Simulation summary

formula & space group & functional & optical absorption per unit volume of a small spherical particle in water between 400 and 700 nm [μm²/μm³] & optical absorption per unit volume of a small spherical particle in water between 700 and 1350 nm [μm²/μm³] \\
\hline
YNi4Al & Cmmm & r²SCAN & 21 & 4.6 \\
LaY$_4$As$_5$ & C2/m & r2SCAN+rVV10 & 11 & 4.2 \\
SrAg$_9$Zn$_3$ & C2/m & r²SCAN & 21 & 2.4 \\
MgPtCu4 & F-43m & r²SCAN & 15 & 4.9 \\
Nb$_4$AuC$_2$Se & P-6m2 & r²SCAN & 14 & 4.3 \\
MoRu$_5$ & Cm & r²SCAN & 6.0 & 2.8 \\
Ca$_2$IrCu$_3$Ga$_4$ & P-4m2 & r²SCAN & 24 & 3.6 \\
Y$_4$ScS$_5$ & I4/mmm & r²SCAN & 66 & 2.4 \\
Sc$_2$Al$_3$ & Fdd2 & r²SCAN & 18 & 5.0 \\
Ca2RhGa & P21/m & r²SCAN & 22 & 7.1 \\
AgPtTe$_4$ & P2/m & r2SCAN+rVV10 & 16 & 3.3 \\
Ba$_2$Cu$_3$AgAs$_4$ & P-4m2 & r²SCAN & 14 & 12 \\
TiNb$_3$ & P4/mmm & r²SCAN & 14 & 3.8 \\
La2PtCu3 & Pmm2 & r²SCAN & 20 & 5.6 \\
Mg$_2$CuAu$_4$ & I4/mmm & r²SCAN & 22 & 2.8 \\
Bi2ZnSr & Pnma & r2SCAN+rVV10 & 10 & 5.4 \\
BaCu & P6$_3$/mmc & r2SCAN+rVV10 & 36 & 7.4 \\
Pd$_5$PtZn$_4$ & P4/mmm & r²SCAN & 22 & 4.6 \\
Ti$_4$AuAlN$_2$ & P-6m2 & r²SCAN & 15 & 4.5 \\
Ni$_2$InSn & Pmmn & r²SCAN & 17 & 5.2 \\
Cu$_6$InO$_8$ & Fm-3m & r²SCAN & 16 & 10 \\
Pt$_6$TlSn & P4/mmm & r²SCAN & 10 & 2.1 \\
Sc$_4$HfIr$_5$ & P4/mmm & r²SCAN & 20 & 3.7 \\
BaNi$_4$As$_2$ & R-3m & r²SCAN & 25 & 6.1 \\
Ba$_2$PtS$_3$ & Immm & r2SCAN+rVV10 & 11 & 8.0 \\
Ba3Au4 & Cmcm & r²SCAN & 30 & 8.0 \\
CdGeBi$_2$ & I-42d & r2SCAN+rVV10 & 12 & 6.0 \\
LaCu$_4$Al$_2$ & I4/mmm & r²SCAN & 13 & 5.3 \\
PdPt$_5$P & P4/mmm & r²SCAN & 16 & 4.3 \\
LaAgIn$_6$ & P4/mmm & r²SCAN & 10 & 4.1 \\
CaMgZn & P21/c & r²SCAN & 27 & 3.1 \\
AuZn$_6$Ga & P-1 & r²SCAN & 9.2 & 3.2 \\